Simulation summary

compound  space group  functional  result
BaCoFeCmO6  Cm  hybrid DFT (HSE06)  sizes of the largest moments within atomic spheres (Cm) 6.62 μB; sizes of the largest moments within atomic spheres (Fe) 3.62 μB; sizes of the largest moments within atomic spheres (Co) 1.90 μB
Y5Sc4Ir4  I4/m  DFT (r2SCAN)  plasma frequency 1.98 eV; rms Fermi velocity 1.77 ×10⁵ m/s; resistivity times mean free path 24.5 ×10⁻¹⁶ Ω m²; lowest plasma frequency 1.82 eV; highest plasma frequency 2.27 eV; resistivity times mean free path along best axis 20.0 ×10⁻¹⁶ Ω m²